Ga₂GeTe [I-42d] / r2SCAN with spin–orbit coupling (remark: The undoped crystal's own electrons and holes change the coefficient by 10 μV/K or more up to 10¹⁸ per cm³ at 900 K, and the second set's often at heavier doping and lower temperature too. Those values hang on the gap, and on giving electrons and holes the same relaxation time. r2SCAN usually makes a gap too narrow. HSE06 gives these bands a gap of 1.00 eV) / undoped Seebeck coefficient (600 K) -406 μV/K / undoped Seebeck coefficient (900 K) -288 μV/K
GdCuO₂(01-12) [R-3m], top layer O, then GdCu / DFT (r2SCAN) / filled surface states above valence top 0.21 eV / tensile surface stress averaged over directions 0.1 N/m
amorphous AlN, gadolinium substituting for aluminum, site average / DFT (r2SCAN) (remark: the same calculation in HSE06 failed its lab check in oxides; a learned potential made the glass) / transition level above valence band (+1/0) 0.06 eV / transition level above valence band (0/-1) 2.68 eV
Ba₈Pd₃Pt [R-3m] / r2SCAN+rVV10 / field gradient Vzz (Pd) -1.54 ×10²¹ V/m² / field gradient's asymmetry (Pd) 0.41 / quadrupole coupling size (Pd) 24.7 MHz / highest NQR line (Pd) 7.17 MHz